First-principles data

[DFT (r2SCAN)] Hf2Co5GaB2 [P4/mbm]: E_hull = 2 meV per atom, cohesive energy of the solid = 5.66 eV/atom, total DOS at the Fermi energy = 0.35 per eV per atom, Sommerfeld constant without mass enhancement = 8.1 mJ/(mol K²), D_calc = 10.96 g/cm3, formation energy E_f calculated with spin–orbit coupling (SOC) = -0.505 eV/atom
[r2SCAN+rVV10] Ag4SiTe5 [I4]: E_hull = 59 meV per atom, cohesive energy of the solid = 3.02 eV/atom, total DOS at the Fermi energy = 0.35 per eV per atom, Sommerfeld constant without mass enhancement = 8.2 mJ/(mol K²), D_calc = 7.44 g/cm3, formation energy E_f calculated with spin–orbit coupling (SOC) = -0.015 eV/atom
[DFT (r2SCAN)] YGa2Sn [P4/mmm]: E_hull = 97 meV per atom, cohesive energy of the solid = 3.75 eV/atom, total DOS at the Fermi energy = 0.47 per eV per atom, Sommerfeld constant without mass enhancement = 4.44 mJ/(mol K²), D_calc = 6.73 g/cm3, formation energy E_f calculated with spin–orbit coupling (SOC) = -0.483 eV/atom
[PBEsol+DMFT] Ni3Cu3Ga2 [Pmmm]: Sommerfeld constant = 7.720 mJ/(mol K²)
[PBEsol+DMFT] TaMo5 [P-1]: Sommerfeld constant = 8.118 mJ/(mol K²)
[DFT (r2SCAN)] V12Zn3Al [Pmmm]: E_hull = 42 meV per atom, cohesive energy of the solid = 4.07 eV/atom, total DOS at the Fermi energy = 0.95 per eV per atom, Sommerfeld constant without mass enhancement = 36.0 mJ/(mol K²), D_calc = 6.27 g/cm3
[DFT (r2SCAN)] FeCo5Al6 [Cmmm]: E_hull = 9 meV per atom, cohesive energy of the solid = 4.63 eV/atom, total DOS at the Fermi energy = 0.18 per eV per atom, Sommerfeld constant without mass enhancement = 5.3 mJ/(mol K²), D_calc = 6.29 g/cm3
[r2SCAN+rVV10] Rb3Ag2CdCl9 [P-3m1]: E_hull = 28 meV per atom, cohesive energy of the solid = 2.96 eV/atom, total DOS at the Fermi energy = 0.22 per eV per atom, Sommerfeld constant without mass enhancement = 7.7 mJ/(mol K²), D_calc = 3.78 g/cm3
[DFT (r2SCAN)] Na2SrLaF8 [I-4m2]: E_hull = 94 meV per atom, cohesive energy of the solid = 4.71 eV/atom, total DOS at the Fermi energy = 0.73 per eV per atom, Sommerfeld constant without mass enhancement = 20.8 mJ/(mol K²), D_calc = 3.90 g/cm3
[DFT (r2SCAN)] SrAu3Zn2 [Cmcm]: E_hull = 6 meV per atom, cohesive energy of the solid = 3.05 eV/atom, total DOS at the Fermi energy = 0.30 per eV per atom, Sommerfeld constant without mass enhancement = 4.20 mJ/(mol K²), D_calc = 10.73 g/cm3, formation energy E_f calculated with spin–orbit coupling (SOC) = -0.556 eV/atom
[DFT (r2SCAN)] Pt5Zn2Al [Pbam]: E_hull = 12 meV per atom, cohesive energy of the solid = 5.04 eV/atom, total DOS at the Fermi energy = 0.38 per eV per atom, Sommerfeld constant without mass enhancement = 7.20 mJ/(mol K²), D_calc = 16.21 g/cm3, formation energy E_f calculated with spin–orbit coupling (SOC) = -0.638 eV/atom
[a learned potential, harmonic, at constant volume, without any electrons' part, on a structure that the potential relaxed and DFT didn't] FeSb3C8N8H20F24 [P1]: lattice specific heat C_v at 298 K (harmonic phonons, ML potential) = 890 J/(mol K)